r²SCAN gives CoIrMgZr (P4/nmm) a cell volume of 128.1 Å³ and a number of formula units Z of 2. MACE-MPA-0 (machine-learned potential) gives Co2Fe2Ni (R3m) a volume of the conventional unit cell (hexagonal axes, Z = 3) of 171.7 Å³ and a volume per atom of 11.45 Å³. PET-OMATPES (a learned potential that was trained on r2SCAN), at its own relaxed structure and not DFT's gives NU (Fm-3m) a volume of the unit cell (Z = 4) of 115.7 Å³. PET-MAD-S 1.6+D3(BJ) (machine-learned potential) predicts that CaBiSbF8 (Cm) has a unit cell volume of 328.2 Å³ and a number of formula units Z of 2. r2SCAN+U predicts that CoZrRuO6 (P312) has a cell volume of 96.66 Å³ and a number of formula units Z of 1. GGA-PBEsol gives AlGaInO6Sc (R3) a conventional cell volume (hexagonal axes, 30 atoms) of 309.9 Å³. r2SCAN+rVV10 predicts that Cs6PtS2 (Pnma) has a cell volume (36 atoms) of 1389 Å³. GGA-PBEsol predicts that Hg4MgSe8Zn3 (P3m1) has a unit cell volume of 417.3 Å³, a number of atoms in the cell of 16 and a volume per atom of 26.08 Å³.